compound  space group  functional  result
antiperovskite rubidium auride oxide  Pm-3m, #221  HSE06 + spin-orbit coupling  undoped Seebeck coefficient at 600 K -427 μV K⁻¹; undoped Seebeck coefficient at 900 K -288 μV K⁻¹
Zr2SeS3  Pmn21  HSE06 + spin-orbit coupling  Seebeck coefficient S_a of the undoped material at 900 K -97 μV K⁻¹; Seebeck coefficient along b at zero doping and T = 900 K -313 μV K⁻¹; thermopower S (undoped, c direction, 900 K) 950 μV K⁻¹